Computed values

SrMgF4 (strontium magnesium fluoride) in P21, monoclinic | revTPSS | conventional cell volume: 969.1 Å³ | number of formula units Z: 12
PbCaBa2O in P4/mmm, tetragonal | PBEsol | conventional cell volume (Z = 1): 146.2 Å³
Ga7Ni2Sc3 in Cmmm, orthorhombic | r2SCAN | cell volume: 397.4 Å³ | number of atoms in the cell: 24
Cu3SbSe3 in Pnma | r2SCAN | volume of the unit cell (Z = 4): 580.4 Å³
MgZn4S3Se2 in R3m | r2SCAN | volume of the conventional unit cell (hexagonal axes): 643.0 Å³ | number of formula units Z: 3 | volume per atom: 21.43 Å³
ScYAlN3 in Imm2 | SevenNet-l3i5 (machine-learned potential) | conventional cell volume: 141.7 Å³ | number of atoms in the cell: 12
MoCrO6 in Pm, monoclinic | r2SCAN+U | cell volume V (Z = 1): 120.1 Å³
Hf2RuNiSi2 in R-3m | PET-OMat-S (machine-learned potential) | cell volume V (hexagonal axes, Z = 3): 313.5 Å³
ZnPb6STe6 in R3m, rhombohedral | GFN1-xTB (tight binding) | unit cell volume (hexagonal axes, Z = 3): 1185 Å³ | volume per atom: 28.21 Å³
BiPd in P63/mmc, hexagonal | PET-OMat-S (machine-learned potential) | conventional cell volume: 93.09 Å³ | number of atoms in the cell: 4
TaLi5O5 in C2/m, monoclinic | r2SCAN | cell volume (Z = 2): 212.7 Å³
C12H32Br2CoO10 in P-1 | r2SCAN+rVV10 | unit cell volume: 507.9 Å³ | number of atoms in the cell: 57
GeSe2 (germanium diselenide) in P-3m1, trigonal | PBE+D3(BJ) | cell volume V: 66.77 Å³ | number of atoms in the cell: 3
Au2Nb3Hf3 in R32, rhombohedral | PBEsol | conventional cell volume (hexagonal axes, 24 atoms): 442.2 Å³
TiSi2O6 in C2/c, monoclinic | HSE06 | volume of the conventional unit cell: 419.8 Å³ | number of atoms in the cell: 36
ordered TiNiGe0.5Si0.5 in Pmn21, orthorhombic | PBEsol | cell volume: 157.9 Å³ | number of atoms in the cell: 12